LiBiO3 [R-3c]
functional: r²SCAN
unit cell volume (hexagonal axes, 30 atoms): 355.8 Å³

Ca4BiSb3Se8F4 [I4mm]
functional: r2SCAN+D3(BJ)
unit cell volume (Z = 2): 905.2 Å³

Hf2TiRuN4 [Pmmm]
functional: GGA-PBE
unit cell volume (Z = 1): 86.75 Å³

Ga2AlN3 [P3m1]
functional: PET-OMat-S (machine-learned potential)
unit cell volume (12 atoms): 136.5 Å³

Cs3LuBr6 [R-3c]
functional: GGA-PBE
unit cell volume (hexagonal axes, 60 atoms): 2797 Å³

ordered Al0.5Ga0.5Se [Cm]
functional: r2SCAN+D3(BJ)
unit cell volume: 599.5 Å³
number of atoms in the cell: 24
volume per atom: 24.98 Å³

Cr2WSe5 [P-3]
functional: r2SCAN+rVV10
unit cell volume: 1324 Å³
number of formula units Z: 8

Mn2N [P42/mnm]
functional: PET-OMat-S (machine-learned potential)
unit cell volume: 61.85 Å³
number of atoms in the cell: 6
volume per atom: 10.31 Å³

NaCdIrH6 [F-43m]
functional: vdW-DF2
unit cell volume: 368.5 Å³
number of formula units Z: 4

AlAs
functional: GGA-PBE
unit cell volume: 188.5 Å³
number of atoms in the cell: 8
volume per atom: 23.56 Å³

Ag4Zn3 [I4/mmm]
functional: GGA-PBEsol
unit cell volume (Z = 2): 215.7 Å³

ordered SnS0.75Te0.25 [C2/m]
functional: PET-OMAD-S (machine-learned potential)
unit cell volume (16 atoms): 405.8 Å³

B4AsP3 [Cm]
functional: HISS
unit cell volume (16 atoms): 190.8 Å³

TaIrO4 [Cmmm]
functional: GGA-PBEsol
unit cell volume: 134.0 Å³
number of formula units Z: 2

Bi2SeS2 [P3m1]
functional: r2SCAN+D4
unit cell volume: 138.4 Å³
number of atoms in the cell: 5
volume per atom: 27.68 Å³

CaCu2Sn2 [P4/nmm]
functional: r²SCAN
unit cell volume: 209.6 Å³
number of atoms in the cell: 10

U2N3 [P-3m1]
functional: r²SCAN
unit cell volume: 68.61 Å³
number of atoms in the cell: 5

Sr2FePdO6 [I4/m]
functional: r²SCAN
unit cell volume: 234.8 Å³
number of formula units Z: 2

B2PN [I-42d]
functional: r²SCAN
unit cell volume: 137.6 Å³
number of formula units Z: 4

Pb2CdSnSe2S2 [Pm]
functional: MACE-MPA-0 (machine-learned potential)
unit cell volume: 632.0 Å³
number of formula units Z: 3

CaSc2O [R-3m]
functional: r²SCAN
unit cell volume (hexagonal axes): 242.0 Å³
number of formula units Z: 3
volume per atom: 20.17 Å³

Mg2Rh2In3 [C2/m]
functional: r²SCAN
unit cell volume: 274.7 Å³
number of atoms in the cell: 14

C12H10Br2N2 [P21/c]
functional: r2SCAN+rVV10
unit cell volume: 558.5 Å³
number of formula units Z: 2
volume per atom: 10.74 Å³

Ba2AuCu [Fm-3m]
functional: vdW-DF-cx
unit cell volume: 468.7 Å³
number of formula units Z: 4
volume per atom: 29.30 Å³

Mo4GeSn3 [P-43m]
functional: r²SCAN
unit cell volume: 229.0 Å³
number of formula units Z: 1

Mn2ThO6 [P-31m]
functional: r²SCAN
unit cell volume: 105.9 Å³
number of formula units Z: 1
volume per atom: 11.77 Å³

W4V3 [R-3m]
functional: r²SCAN
unit cell volume (hexagonal axes): 309.9 Å³
number of atoms in the cell: 21
volume per atom: 14.76 Å³

HfTaTi2O8 [Cmm2]
functional: GGA-PBEsol
unit cell volume: 270.5 Å³
number of formula units Z: 2

monoclinic Cu2SiS3 [Cc]
functional: GGA-PBE
unit cell volume: 429.1 Å³
number of atoms in the cell: 24

hcp Pd [P63/mmc]
functional: PET-OMat-S (machine-learned potential)
unit cell volume (2 atoms): 30.77 Å³

Ca4CdAs [P4/mmm]
functional: r2SCAN+D3(BJ)
unit cell volume (Z = 1): 190.0 Å³

NiWP2 [P63/mmc]
functional: r2SCAN+rVV10
unit cell volume: 106.6 Å³
number of formula units Z: 2
volume per atom: 13.33 Å³